{"compound": "Sc2Pd2Ge3", "space_group": "Cmcm, No. 63", "method": "r²SCAN", "atomic volume [Å3/atom]": 17.6}
{"compound": "Te2O3F2", "space_group": "P-1", "system": "interstitial Te", "method": "r2SCAN+rVV10 with HSE06 band edges", "remark": "further charges may be stable", "PL FWHM (300 K, hole capture, initial charge +1) [eV]": 0.54}
{"compound": "RbNa3(NO3)4", "space_group": "R32", "method": "r²SCAN", "mean atoms-in-molecules (AIM) basin volume for Rb [Å³]": 24.5, "mean atoms-in-molecules (AIM) basin volume for Na [Å³]": 8.6, "mean atoms-in-molecules (AIM) basin volume for N [Å³]": 6.0, "mean atoms-in-molecules (AIM) basin volume for O [Å³]": 16.9}
{"compound": "YFeSi2", "space_group": "P2_1/m, No. 11", "method": "r²SCAN", "total magnetic moment per atom [μB per atom]": 0.00}
{"compound": "Ca3N2 (11-20)", "space_group": "P-3m1, No. 164", "system": "9.6 Å film", "method": "HSEsol", "surface electron affinity χ [eV]": 1.94}
{"compound": "Ac4AgO7", "space_group": "C2/m, No. 12", "method": "r²SCAN", "g(E_F) [per eV per atom]": 0.052}
{"compound": "Y3InO", "space_group": "Ama2, No. 40", "method": "r2SCAN+rVV10", "C44 [GPa]": 32.5, "C55 [GPa]": 47.2, "C66 [GPa]": 30.7}
{"compound": "CdTe (211)", "space_group": "Pa-3, No. 205", "method": "r2SCAN+rVV10", "surface energy per unit area [J/m²]": 0.42}
{"compound": "delafossite LaCuO2", "space_group": "R-3m, No. 166", "system": "substitutional zirconium on the lanthanum site (Zr_La), in the growth that favours it most", "method": "r2SCAN with HSE06 band edges", "defect formation energy of the -1 charge state for E_F at the valence band edge [eV]": 6.19}
{"compound": "Ta4Pd", "space_group": "Fmmm, No. 69", "system": "oxygen in an interstitial position (O_i)", "method": "r²SCAN", "E_b of one added O atom [eV]": 4.16, "V(host + one O atom) − V(host) [Å³]": 4.7, "net spin moment change of the simulation cell after inserting one oxygen atom [μB]": 0.00}
{"compound": "Zr2CN", "space_group": "P3m1, No. 156", "system": "neutral carbon monovacancy (V_C) (site 3 of 3), 36-atom cell", "method": "r²SCAN", "average outward relaxation of the first-neighbor shell around the defect [Å]": 0.105, "maximum host-atom displacement [Å]": 0.114}
{"compound": "La6Mg2CO", "space_group": "Fm-3m", "method": "r²SCAN", "unscreened Drude plasma energy [eV]": 3.78, "energy of the lowest plasmon mode [eV]": 5.30, "localized surface plasmon resonance quality factor −ε_1/ε_2 at 633 nm": 0.32, "solar energy absorption of an opaque layer [%]": 44, "daylight transmission at 10 nm thickness [%]": 31, "average interband contribution to Im(ε) in the 800–2500 nm range": 19}